First-principles data

Formula  Space group  System  Functional  Remark  Result
CrW3S8  P-6m2  at 600 K  r2SCAN+rVV10  metallic, and in good metals electrons carry most of the heat; the lattice part leaves out scattering by electrons, so may be too high  lattice component of thermal conductivity (κl) 51 W/(m K); lattice thermal conductivity without isotope scattering 57 W/(m K); polycrystalline lattice thermal conductivity (100 nm grain size) 21 W/(m K); lattice heat diffusivity 23 mm²/s; isochoric heat capacity Cv 2.21 MJ/(m³ K); heat-capacity-weighted mean anharmonic linewidth relative to frequency (%) 0.49
NiSO4  P21/m  at 300 K  r2SCAN+U+rVV10  -  a-axis phonon thermal conductivity κph 10 W/(m K); b-axis lattice thermal conductivity 6.0 W/(m K); lattice thermal conductivity κl in the c direction 2.2 W/(m K)
orthorhombic barium disilicide  -  calculated at 600 K  r2SCAN  -  a-axis phonon thermal conductivity κph 0.71 W/(m K); b-axis lattice thermal conductivity 0.84 W/(m K); lattice thermal conductivity κl in the c direction 0.78 W/(m K)
orthorhombic indium gallium sulfide (InGaS3)  Cmc2_1  calculated at 300 K  r2SCAN+rVV10  -  a-axis phonon thermal conductivity κph 8.2 W/(m K); b-axis lattice thermal conductivity 1.4 W/(m K); lattice thermal conductivity κl in the c direction 7.1 W/(m K)
hexagonal FO12Se4Y3  P6_3  calculated at 300 K  r2SCAN  -  a-axis phonon thermal conductivity κph 0.94 W/(m K); b-axis lattice thermal conductivity 0.94 W/(m K); lattice thermal conductivity κl in the c direction 1.4 W/(m K)
B1 zirconium mononitride  -  calculated at 600 K  r2SCAN  metallic, and in good metals electrons carry most of the heat; by r2SCAN, their part is 51 W/(m K) at 300 K; the lattice part leaves out scattering by electrons, so may be too high  lattice component of thermal conductivity (κl) 46 W/(m K); lattice thermal conductivity without isotope scattering 58 W/(m K); polycrystalline lattice thermal conductivity (100 nm grain size) 22 W/(m K); lattice heat diffusivity 14 mm²/s; isochoric heat capacity Cv 3.23 MJ/(m³ K); heat-capacity-weighted mean anharmonic linewidth relative to frequency (%) 0.61
rhombohedral C2CaO6Zn  R-3  calculated at 300 K  r2SCAN  -  lattice component of thermal conductivity (κl) 4.3 W/(m K); lattice thermal conductivity without isotope scattering 4.3 W/(m K); polycrystalline lattice thermal conductivity (100 nm grain size) 3.4 W/(m K); lattice heat diffusivity 1.8 mm²/s; isochoric heat capacity Cv 2.45 MJ/(m³ K); heat-capacity-weighted mean anharmonic linewidth relative to frequency (%) 2.9
SbTeI  C2/m  at 600 K  r2SCAN+rVV10  -  a-axis phonon thermal conductivity κph 0.25 W/(m K); b-axis lattice thermal conductivity 1.1 W/(m K); lattice thermal conductivity κl in the c direction 0.30 W/(m K)
rhombohedral copper iron rhodium sulfide (CuFe2Rh3S8)  R3m  calculated at 300 K  r2SCAN  -  lattice component of thermal conductivity (κl) 9.7 W/(m K); lattice thermal conductivity without isotope scattering 9.7 W/(m K); polycrystalline lattice thermal conductivity (100 nm grain size) 4.3 W/(m K); lattice heat diffusivity 4.5 mm²/s; isochoric heat capacity Cv 2.15 MJ/(m³ K); heat-capacity-weighted mean anharmonic linewidth relative to frequency (%) 0.96
tetragonal Ag2La2O2SeTe  P4mm  calculated at 300 K  r2SCAN  -  lattice component of thermal conductivity (κl) 1.4 W/(m K); lattice thermal conductivity without isotope scattering 1.4 W/(m K); polycrystalline lattice thermal conductivity (100 nm grain size) 1.2 W/(m K); lattice heat diffusivity 0.76 mm²/s; isochoric heat capacity Cv 1.81 MJ/(m³ K); heat-capacity-weighted mean anharmonic linewidth relative to frequency (%) 6.9
trigonal dichromium triselenide  P-31c  calculated at 600 K  r2SCAN  metallic, and in good metals electrons carry most of the heat; the lattice part leaves out scattering by electrons, so may be too high  lattice component of thermal conductivity (κl) 3.3 W/(m K); lattice thermal conductivity without isotope scattering 3.3 W/(m K); polycrystalline lattice thermal conductivity (100 nm grain size) 2.5 W/(m K); lattice heat diffusivity 1.7 mm²/s; isochoric heat capacity Cv 1.99 MJ/(m³ K); heat-capacity-weighted mean anharmonic linewidth relative to frequency (%) 2.1
hexagonal O14Sr5V3  P6_3/m  calculated at 300 K  r2SCAN  -  lattice component of thermal conductivity (κl) 1.1 W/(m K); lattice thermal conductivity without isotope scattering 1.1 W/(m K); polycrystalline lattice thermal conductivity (100 nm grain size) 1.0 W/(m K); lattice heat diffusivity 0.52 mm²/s; isochoric heat capacity Cv 2.18 MJ/(m³ K); heat-capacity-weighted mean anharmonic linewidth relative to frequency (%) 7.7
Ag2CdGeS4  Pmn21  at 300 K  r2SCAN  -  a-axis phonon thermal conductivity κph 0.90 W/(m K); b-axis lattice thermal conductivity 0.60 W/(m K); lattice thermal conductivity κl in the c direction 0.72 W/(m K)
BaAg6O4  Pnna  at 300 K  r2SCAN  -  lattice component of thermal conductivity (κl) 0.57 W/(m K); lattice thermal conductivity without isotope scattering 0.57 W/(m K); polycrystalline lattice thermal conductivity (100 nm grain size) 0.55 W/(m K); lattice heat diffusivity 0.27 mm²/s; isochoric heat capacity Cv 2.11 MJ/(m³ K); heat-capacity-weighted mean anharmonic linewidth relative to frequency (%) 6.2
Cu3TaTe4  P-43m  at 300 K  r2SCAN+rVV10  -  lattice component of thermal conductivity (κl) 5.0 W/(m K); lattice thermal conductivity without isotope scattering 5.1 W/(m K); polycrystalline lattice thermal conductivity (100 nm grain size) 2.6 W/(m K); lattice heat diffusivity 3.2 mm²/s; isochoric heat capacity Cv 1.55 MJ/(m³ K); heat-capacity-weighted mean anharmonic linewidth relative to frequency (%) 1.1
orthorhombic barium zinc hafnium sulfide (Ba2ZnHfS5)  Cmc2_1  calculated at 600 K  r2SCAN+rVV10  -  a-axis phonon thermal conductivity κph 1.6 W/(m K); b-axis lattice thermal conductivity 0.57 W/(m K); lattice thermal conductivity κl in the c direction 0.73 W/(m K)
Ca2SnS4  Cmmm  at 300 K  r2SCAN+rVV10  -  a-axis phonon thermal conductivity κph 5.3 W/(m K); b-axis lattice thermal conductivity 4.9 W/(m K); lattice thermal conductivity κl in the c direction 9.2 W/(m K)
Si2Te3  P-31m  at 300 K  r2SCAN+rVV10  -  a-axis phonon thermal conductivity κph 4.5 W/(m K); b-axis lattice thermal conductivity 4.5 W/(m K); lattice thermal conductivity κl in the c direction 0.99 W/(m K)
orthorhombic lanthanum yttrium tantalum oxide (LaY2TaO7)  Cmcm  calculated at 600 K  r2SCAN  -  lattice component of thermal conductivity (κl) 2.4 W/(m K); lattice thermal conductivity without isotope scattering 2.4 W/(m K); polycrystalline lattice thermal conductivity (100 nm grain size) 2.0 W/(m K); lattice heat diffusivity 0.84 mm²/s; isochoric heat capacity Cv 2.82 MJ/(m³ K); heat-capacity-weighted mean anharmonic linewidth relative to frequency (%) 6.5
Sr3MnN3  Cmcm  at 300 K  r2SCAN  -  a-axis phonon thermal conductivity κph 3.6 W/(m K); b-axis lattice thermal conductivity 4.1 W/(m K); lattice thermal conductivity κl in the c direction 4.9 W/(m K)
Mg3Ta6O11  P-3m1  at 300 K  r2SCAN  -  lattice component of thermal conductivity (κl) 17 W/(m K); lattice thermal conductivity without isotope scattering 18 W/(m K); polycrystalline lattice thermal conductivity (100 nm grain size) 6.9 W/(m K); lattice heat diffusivity 6.4 mm²/s; isochoric heat capacity Cv 2.71 MJ/(m³ K); heat-capacity-weighted mean anharmonic linewidth relative to frequency (%) 0.88
orthorhombic CdCu2S2Se2Si  Fmm2  calculated at 600 K  r2SCAN  -  a-axis phonon thermal conductivity κph 1.5 W/(m K); b-axis lattice thermal conductivity 1.7 W/(m K); lattice thermal conductivity κl in the c direction 1.3 W/(m K)
Cu6TaNbTe8  P-4m2  at 600 K  r2SCAN+rVV10  -  lattice component of thermal conductivity (κl) 2.3 W/(m K); lattice thermal conductivity without isotope scattering 2.4 W/(m K); polycrystalline lattice thermal conductivity (100 nm grain size) 1.5 W/(m K); lattice heat diffusivity 1.5 mm²/s; isochoric heat capacity Cv 1.59 MJ/(m³ K); heat-capacity-weighted mean anharmonic linewidth relative to frequency (%) 3.4
monoclinic EuPSe3  P2_1/c  calculated at 300 K  r2SCAN+rVV10  -  lattice component of thermal conductivity (κl) 1.2 W/(m K); lattice thermal conductivity without isotope scattering 1.2 W/(m K); polycrystalline lattice thermal conductivity (100 nm grain size) 0.85 W/(m K); lattice heat diffusivity 0.79 mm²/s; isochoric heat capacity Cv 1.48 MJ/(m³ K); heat-capacity-weighted mean anharmonic linewidth relative to frequency (%) 2.0
BiCuSe2  Pnma  at 300 K  r2SCAN+rVV10  -  lattice component of thermal conductivity (κl) 1.5 W/(m K); lattice thermal conductivity without isotope scattering 1.5 W/(m K); polycrystalline lattice thermal conductivity (100 nm grain size) 1.0 W/(m K); lattice heat diffusivity 0.94 mm²/s; isochoric heat capacity Cv 1.63 MJ/(m³ K); heat-capacity-weighted mean anharmonic linewidth relative to frequency (%) 4.6
olivine ferric phosphate  Pnma  calculated at 300 K  r2SCAN+U  -  lattice component of thermal conductivity (κl) 8.3 W/(m K); lattice thermal conductivity without isotope scattering 8.3 W/(m K); polycrystalline lattice thermal conductivity (100 nm grain size) 5.1 W/(m K); lattice heat diffusivity 3.5 mm²/s; isochoric heat capacity Cv 2.36 MJ/(m³ K); heat-capacity-weighted mean anharmonic linewidth relative to frequency (%) 1.7
Ge2ON2  Imm2  at 600 K  r2SCAN  -  lattice component of thermal conductivity (κl) 27 W/(m K); lattice thermal conductivity without isotope scattering 28 W/(m K); polycrystalline lattice thermal conductivity (100 nm grain size) 16 W/(m K); lattice heat diffusivity 10 mm²/s; isochoric heat capacity Cv 2.65 MJ/(m³ K); heat-capacity-weighted mean anharmonic linewidth relative to frequency (%) 1.5
InGaSeS2  Cmc21  at 600 K  r2SCAN+rVV10  -  a-axis phonon thermal conductivity κph 3.2 W/(m K); b-axis lattice thermal conductivity 0.60 W/(m K); lattice thermal conductivity κl in the c direction 2.8 W/(m K)
tetragonal As2LaO8Y  I-4  calculated at 600 K  r2SCAN  -  a-axis phonon thermal conductivity κph 3.6 W/(m K); b-axis lattice thermal conductivity 3.6 W/(m K); lattice thermal conductivity κl in the c direction 2.4 W/(m K)
orthorhombic barium indium phosphide (Ba3In2P4)  Pnnm  calculated at 300 K  r2SCAN+rVV10  -  lattice component of thermal conductivity (κl) 3.0 W/(m K); lattice thermal conductivity without isotope scattering 3.0 W/(m K); polycrystalline lattice thermal conductivity (100 nm grain size) 1.9 W/(m K); lattice heat diffusivity 2.3 mm²/s; isochoric heat capacity Cv 1.30 MJ/(m³ K); heat-capacity-weighted mean anharmonic linewidth relative to frequency (%) 1.5
orthorhombic Au2BaGeS4  I222  calculated at 600 K  r2SCAN+rVV10  -  lattice component of thermal conductivity (κl) 0.72 W/(m K); lattice thermal conductivity without isotope scattering 0.72 W/(m K); polycrystalline lattice thermal conductivity (100 nm grain size) 0.62 W/(m K); lattice heat diffusivity 0.44 mm²/s; isochoric heat capacity Cv 1.64 MJ/(m³ K); heat-capacity-weighted mean anharmonic linewidth relative to frequency (%) 7.7
CaPdPt2O6  Cmmm  at 600 K  r2SCAN  -  a-axis phonon thermal conductivity κph 18 W/(m K); b-axis lattice thermal conductivity 14 W/(m K); lattice thermal conductivity κl in the c direction 26 W/(m K)